Calculated properties

r²SCAN+rVV10 gives Eu2SeAt2 (space group R-3m) a volume of the unit cell (hexagonal axes) of 568.0 Å³ and a number of formula units Z of 3.